| Formula | Space group | Theory | Modulus of rigidity [GPa] | Young's modulus [GPa] | Poisson ratio (ν) | ρ<sub>calc</sub> [g/cc] | Modulus of hydrostatic compression [GPa] | Ranganathan–Ostoja-Starzewski anisotropy index |
|---|---|---|---|---|---|---|---|---|
| CaMgAu | P-62m | r²SCAN | 22.4 | 59.1 | 0.32 | 6.15 | 54.0 | 0.29 |
| ScIr4ZnGa2 | P4/mmm | r²SCAN | 103 | 269 | 0.30 | 14.8 | 227 | 0.07 |